DFT results

Q: What does r2SCAN+rVV10 with HSE06 band edges give for In vacancy in MgInAlTe4 (I-4) (remark: further charges may be stable)?
A: The donor level (+1/0) above Ev is 0.86 eV, the donor level (+1/0) below Ec is 1.32 eV, the acceptor level (0/-1) above Ev is 1.05 eV, the acceptor level (0/-1) below Ec is 1.13 eV, the double acceptor level (-1/-2) above Ev is 1.44 eV and the double acceptor level (-1/-2) below Ec is 0.74 eV.

Q: What does HSE06 hybrid DFT give for Vac_Be in Be₂PN₃ (Cmc2₁)?
A: The double acceptor level (-1/-2) above Ev is 2.19 eV and the double acceptor level (-1/-2) below Ec is 4.14 eV.

Q: What does r2SCAN meta-GGA give for Fe on Ga's site next to S on O's site in β-Ga2O3 (C2/m) (remark: Fe_Ga–S_O(+5) may not be converged; Fe_Ga–S_O(+4) may not be converged; the host may rearrange around Fe_Ga–S_O(+5))?
A: The transition level (+5/+4) above Ev is -0.37 eV.

Task: estimate the HSE06 hybrid DFT result for C_As in Ba₂Sr₃As₄ (P2₁/c) (atomic position 4e: 0.0, 0.11, 0.61).
Answer: donor level (+1/0) above Ev 0.63 eV, donor level (+1/0) below Ec 0.66 eV, acceptor level (0/-1) above Ev 1.03 eV and acceptor level (0/-1) below Ec 0.26 eV

Q: What does r2SCAN+rVV10 with HSE06 band edges give for Zn vacancy in CdZnSe2 (Pmn21) (remark: further charges may be stable)?
A: The double acceptor level (-1/-2) above Ev is 0.81 eV and the double acceptor level (-1/-2) below Ec is 1.04 eV.

Task: estimate the HSE06 hybrid DFT result for As_Se in As₂Se₃ (P1̄) (on the 2i (0.23, 0.38, 0.24) site).
Answer: donor level (+1/0) above Ev 0.59 eV, donor level (+1/0) below Ec 1.32 eV, acceptor level (0/-1) above Ev 0.98 eV and acceptor level (0/-1) below Ec 0.93 eV

Q: What does r2SCAN with HSE06 band edges give for Vac_Fe in orthorhombic FeTe₂ (remark: further charges may be stable)?
A: The double acceptor level (-1/-2) above Ev is 0.48 eV and the double acceptor level (-1/-2) below Ec is 0.61 eV.

Q: What does r2SCAN+rVV10 with HSE06 band edges give for Na_In in ZB InP (remark: further charges may be stable)?
A: The double acceptor level (-1/-2) above Ev is 0.74 eV and the double acceptor level (-1/-2) below Ec is 0.68 eV.

Task: estimate the HSE06 hybrid DFT result for Vac_Ga in BaGa₂Se₄ (Cccm) (remark: further charges may be stable).
Answer: triple donor level (+3/+2) above Ev 0.01 eV, triple donor level (+3/+2) below Ec 2.81 eV, double donor level (+2/+1) above Ev 0.67 eV, double donor level (+2/+1) below Ec 2.14 eV, transition level (+1/-1) above Ev 1.16 eV and transition level (+1/-1) below Ec 1.65 eV

Task: estimate the r2SCAN+rVV10 with HSE06 band edges result for I_Se in Ba₂TeSe₂ (I4/mmm).
Answer: donor level (+1/0) above Ev 1.07 eV and donor level (+1/0) below Ec 0.90 eV

Q: What does r2SCAN with HSE06 band edges give for Cl_S in KAuS₅ (Ibam) (crystallographic position 8j, x/a = 0.07, y/b = 0.16, z/c = 0)?
A: The donor level (+1/0) above Ev is 0.90 eV, the donor level (+1/0) below Ec is 1.72 eV, the acceptor level (0/-1) above Ev is 1.70 eV and the acceptor level (0/-1) below Ec is 0.92 eV.

Task: estimate the r2SCAN with HSE06 band edges result for Li_Hg in Ag₂HgGeS₄ (I4̄2m).
Answer: acceptor level (0/-1) above Ev 0.05 eV and acceptor level (0/-1) below Ec 1.18 eV

Task: estimate the r2SCAN with HSE06 band edges result for Vac_Ag in AgScSe₂ (P3̄m1).
Answer: acceptor level (0/-1) above Ev 0.01 eV and acceptor level (0/-1) below Ec 1.51 eV

Q: What does HSE06 hybrid DFT give for the Ta_W–N_S complex in tungstenite (WS₂) (P6₃/mmc)?
A: The acceptor level (0/-1) above Ev is 0.26 eV, the acceptor level (0/-1) below Ec is 1.25 eV, the double acceptor level (-1/-2) above Ev is 0.80 eV and the double acceptor level (-1/-2) below Ec is 0.71 eV.

Task: estimate the HSE06 hybrid DFT result for Li on Hg's site in Hg3CdS4 (I-42m) (site 4d at 0 0.5 0.25).
Answer: transition level (+1/-1) above Ev 0.33 eV and transition level (+1/-1) below Ec 0.49 eV

Q: What does HSE06 hybrid DFT give for In on Zr's site in HfZrO4 (Cmmm) (remark: further charges may be stable)?
A: The donor level (+1/0) above Ev is 0.20 eV, the donor level (+1/0) below Ec is 5.11 eV, the acceptor level (0/-1) above Ev is 0.37 eV and the acceptor level (0/-1) below Ec is 4.94 eV.